Mn3Cl7F (Cm) / HSE06 / size of the largest magnetic moment inside any manganese atomic sphere 4.21 μB / size of the largest magnetic moment inside any chlorine atomic sphere 0.12 μB / size of the largest magnetic moment inside any fluorine atomic sphere 0.11 μB
Ag3MnBr2Cl6 (C2/m) / HSE06 / size of the largest magnetic moment inside any manganese atomic sphere 3.77 μB / size of the largest magnetic moment inside any silver atomic sphere 0.33 μB / size of the largest magnetic moment inside any bromine atomic sphere 0.24 μB / size of the largest magnetic moment inside any chlorine atomic sphere 0.11 μB
Mg14FeCrO16 (Pmmm, No. 47) / HSE06 / size of the largest magnetic moment inside any iron atomic sphere 3.44 μB / size of the largest magnetic moment inside any chromium atomic sphere 3.13 μB
Cu2VO5 (Pnnm, No. 58) / HSE06 / size of the largest magnetic moment inside any copper atomic sphere 0.71 μB
Ra2UF8 (C2/m, No. 12) / HSE06 / size of the largest magnetic moment inside any uranium atomic sphere 1.67 μB
Cs3TlMn2Cl8 (P-3m1) / HSE06 / size of the largest magnetic moment inside any manganese atomic sphere 4.28 μB
Li6V5O12 (P1, No. 1) / HSE06 / size of the largest magnetic moment inside any vanadium atomic sphere 1.46 μB
AgZnNiF6 (C2/c, No. 15) / HSE06 / size of the largest magnetic moment inside any nickel atomic sphere 1.73 μB / size of the largest magnetic moment inside any silver atomic sphere 0.64 μB
Rb2TlNi3F12 (R-3m, No. 166) / HSE06 / size of the largest magnetic moment inside any nickel atomic sphere 1.52 μB
Mn(NH3)2I2 (C2/m) / HSE06 / size of the largest magnetic moment inside any manganese atomic sphere 4.21 μB
Fe17InO24 (Imm2, No. 44) / HSE06 / size of the largest magnetic moment inside any iron atomic sphere 4.00 μB / size of the largest magnetic moment inside any oxygen atomic sphere 0.22 μB
K3NaMg2F9 (P-3m1, No. 164) / HSE06 / size of the largest magnetic moment inside any fluorine atomic sphere 0.16 μB
Cs3Mn2Br7 (I4/mmm, No. 139) / HSE06 / size of the largest magnetic moment inside any manganese atomic sphere 4.52 μB
Rb2SrZn3F12 (R-3m, No. 166) / HSE06 / size of the largest magnetic moment inside any zinc atomic sphere 0.21 μB / size of the largest magnetic moment inside any fluorine atomic sphere 0.16 μB
double perovskite NaBa2OsO6 / HSE06 / size of the largest magnetic moment inside any osmium atomic sphere 0.43 μB
TlFeOsO6 (P312, No. 149) / HSE06 / size of the largest magnetic moment inside any iron atomic sphere 3.99 μB / size of the largest magnetic moment inside any osmium atomic sphere 0.90 μB